DFT results

When AlAg₁₂Mg₃ in P4/mmm is calculated with r²SCAN, the unit-cell volume is 276.3 Å³ and the number of atoms in the cell is 16.

We ran MACE-MPA-0 (machine-learned potential) on ScGa₃In₂N₆ in Pm and found that its cell volume is 163.0 Å³ and its number of atoms in the cell is 12.

We ran GGA-PBEsol on Ga₂BaGe₂O₈ in P2₁/c and found that its unit cell volume (52 atoms) is 815.9 Å³.

We ran GGA-PBEsol on Bi₂KRbP₂O in I4mm and found that its unit-cell volume (14 atoms) is 376.2 Å³.

We ran LAK on CdPbTe₂ in P-4m2 and found that its unit cell volume (Z = 1) is 175.2 Å³ and its volume per atom is 43.80 Å³.

We ran GGA-PBEsol on InAgGeO₄ in I-4 and found that its volume of the conventional unit cell (14 atoms) is 226.8 Å³.

We ran r²SCAN on Zr₂YNaRb₆As₆ in Ibam and found that its conventional cell volume (64 atoms) is 2292 Å³.

We ran r²SCAN on gamma-Sn₂Bi₂O₇ and found that its cell volume is 1201 Å³ and its number of atoms in the cell is 88.

When In5GaP6 in P3m1 is calculated with DFT-LDA, the volume of the conventional unit cell is 289.0 Å³ and the number of formula units Z is 1.

We ran PET-OMat-S (machine-learned potential) on La2DyAg in I4/mmm and found that its cell volume is 492.3 Å³ and its number of atoms in the cell is 16.

We ran GGA-PBEsol on WNbO₄ in I-4m2 and found that its cell volume V (Z = 2) is 133.1 Å³.

When OsTiBiO₆ in R3 is calculated with HSE, the unit-cell volume (hexagonal axes) is 347.8 Å³ and the number of formula units Z is 3.

When KZn(SO4)F in P4/n is calculated with r²SCAN, the volume of the unit cell (16 atoms) is 251.2 Å³.

We ran r2SCAN+rVV10 on C₈H₇NS in P2₁ and found that its unit cell volume (34 atoms) is 356.7 Å³.

When Ta₄KC₃N₂ in R-3m is calculated with r²SCAN, the unit cell volume (hexagonal axes, Z = 3) is 363.6 Å³ and the volume per atom is 12.12 Å³.

We ran r²SCAN on Si in Ia-3 and found that its volume of the unit cell is 293.4 Å³ and its number of atoms in the cell is 16.

We ran GGA-PBEsol on cubic double perovskite NbAlSr₂O₆ and found that its volume of the conventional unit cell is 468.8 Å³ and its number of atoms in the cell is 40.

We ran GGA-PBEsol on Ti in Im-3m and found that its volume of the unit cell (2 atoms) is 32.89 Å³ and its volume per atom is 16.44 Å³.

We ran r2SCAN+rVV10 on NbTcS4 in Pm and found that its unit-cell volume is 109.9 Å³, its number of formula units Z is 1 and its volume per atom is 18.32 Å³.

When PNO₂F₆ in C2/m is calculated with HSE06+D3(BJ), the volume of the conventional unit cell (Z = 2) is 248.4 Å³.

We ran optB88-vdW on SrBaAsI in R3m and found that its cell volume (hexagonal axes, 12 atoms) is 471.0 Å³ and its volume per atom is 39.25 Å³.

We ran MACE-MPA-0 (machine-learned potential) on CsAu2RhCl6 in R-3 and found that its volume of the conventional unit cell (hexagonal axes, Z = 3) is 959.7 Å³ and its volume per atom is 31.99 Å³.

We ran r²SCAN on Be₂ScC₂ in P-3m1 and found that its unit cell volume (Z = 1) is 45.55 Å³ and its volume per atom is 9.110 Å³.

When RuAu3 in Pm-3m is calculated with PET-OMat-S (machine-learned potential), the unit cell volume is 67.95 Å³, the number of atoms in the cell is 4 and the volume per atom is 16.99 Å³.